First-principles data

Na2Cr2AsS6 [C2/m] was studied in r2SCAN shifted to the HSE06 gap, where its theoretical onset above band gap equals 1.08 eV, its onset of direct absorption at 10 per μm equals 2.30 eV, its direct absorption at 589 nm equals 7.0 per μm and its efficiency of an ideal solar cell 0.5 μm thick by direct absorption equals 7.9 %.

Within r2SCAN+rVV10 shifted to the HSE06 gap, CuInSiTe4 [I-4] is found to have a theoretical onset above band gap of 0.19 eV, an onset of direct absorption at 10 per μm of 2.35 eV, a direct absorption at 589 nm of 3.6 per μm and an efficiency of an ideal solar cell 0.5 μm thick by direct absorption of 21.0 %.

MoCr2Si6 [C222] was studied in r2SCAN shifted to the HSE06 gap, where its theoretical onset above band gap equals 0.43 eV, its onset of direct absorption at 10 per μm equals 1.77 eV, its direct absorption at 589 nm equals 24 per μm and its efficiency of an ideal solar cell 0.5 μm thick by direct absorption equals 21.3 %.

MnInAlTe4 [I-4] was studied in r2SCAN+rVV10 shifted to the HSE06 gap, where its theoretical onset above band gap equals 0.28 eV, its onset of direct absorption at 10 per μm equals 2.71 eV, its direct absorption at 589 nm equals 0.00 per μm and its efficiency of an ideal solar cell 0.5 μm thick by direct absorption equals 15.6 %.

Within r2SCAN+U shifted to the HSE06 gap, CuFe3(PO4)4 [Pm] is found to have a theoretical onset above band gap of 0.19 eV, an onset of direct absorption at 10 per μm of 1.65 eV, a direct absorption at 589 nm of 2.2 per μm and an efficiency of an ideal solar cell 0.5 μm thick by direct absorption of 25.3 %.

MgBeB14 [Imma] was studied in r2SCAN shifted to the HSE06 gap, where its theoretical onset above band gap equals 0.88 eV, its onset of direct absorption at 10 per μm equals 2.94 eV, its direct absorption at 589 nm equals 0.00 per μm and its efficiency of an ideal solar cell 0.5 μm thick by direct absorption equals 8.5 %.

Cs2Cd2Te2S [C2/m] was studied in r2SCAN+rVV10 shifted to the HSE06 gap, where its theoretical onset above band gap equals 0.10 eV, its onset of direct absorption at 10 per μm equals 2.98 eV, its direct absorption at 589 nm equals 0.00 per μm and its efficiency of an ideal solar cell 0.5 μm thick by direct absorption equals 10.6 %.

Within r2SCAN+rVV10 shifted to the HSE06 gap, Ba2TaAs3 [Cmce] is found to have a theoretical onset above band gap of 0.11 eV, a direct absorption at 589 nm of 34 per μm and an efficiency of an ideal solar cell 0.5 μm thick by direct absorption of 17.0 %.